DFT results

formula & space group & method & result \\
\hline
monoclinic IrNb & #11 & r2SCAN meta-GGA & cell volume 64.30 Å³; number of atoms in the cell 4 \\
rock-salt GeTe & - & PET-OMat-S (machine-learned potential) & volume of the conventional unit cell 216.1 Å³; number of atoms in the cell 8; volume per atom 27.01 Å³ \\
tetragonal BiCuOSe & #129 & PET-OMAD-S (machine-learned potential) & cell volume 135.0 Å³; number of formula units Z 2 \\
tetragonal Li$_{6}$SiTi & #127 & r2SCAN meta-GGA & unit cell volume 1560 Å³; number of atoms in the cell 80; volume per atom 19.50 Å³ \\
beta-AlF$_{6}$K$_{3}$ & - & DFT (PBE) & volume of the unit cell 1606 Å³; number of formula units Z 10 \\
BaLaRh2Ge2 & P4mm & r2SCAN meta-GGA & cell volume V 146.1 Å³; number of atoms in the cell 6 \\
orthorhombic AgAuMg$_{2}$Se$_{4}$ & #65 & DFT (PBEsol) & unit cell volume 372.1 Å³; number of atoms in the cell 16; volume per atom 23.26 Å³ \\
monoclinic In$_{4}$Se$_{5}$Te & #3 & r2SCAN+rVV10 & volume of the unit cell (10 atoms) 269.2 Å³ \\
monoclinic Hf$_{2}$S$_{4}$SeTe$_{3}$Zr$_{2}$ & #6 & r2SCAN+D3(BJ) & unit cell volume 315.5 Å³; number of formula units Z 1; volume per atom 26.29 Å³ \\
SnGeSi6 & R3m & PET-OMat-S (machine-learned potential) & unit cell volume (hexagonal axes) 538.2 Å³; number of atoms in the cell 24 \\
rhombohedral Hf$_{2}$KO$_{12}$P$_{3}$ & #167 & r2SCAN meta-GGA & conventional cell volume (hexagonal axes) 1576 Å³; number of formula units Z 6 \\
orthorhombic CCl$_{4}$ & #36 & r2SCAN+D3(BJ) & conventional cell volume 510.3 Å³; number of atoms in the cell 20 \\
monoclinic O$_{8}$P$_{2}$SrZr & #12 & DFT (PBEsol) & conventional cell volume (24 atoms) 334.6 Å³; volume per atom 13.94 Å³ \\
RbAuI3 & C2/m & r2SCAN+rVV10 & unit cell volume 794.8 Å³; number of atoms in the cell 20 \\
monoclinic GeO$_{4}$Ti & #14 & MACE-MPA-0 (machine-learned potential) & unit-cell volume (12 atoms) 122.2 Å³; volume per atom 10.18 Å³ \\
orthorhombic Ga$_{6}$Ti$_{5}$ & #65 & r2SCAN meta-GGA & unit cell volume (Z = 2) 347.9 Å³; volume per atom 15.81 Å³ \\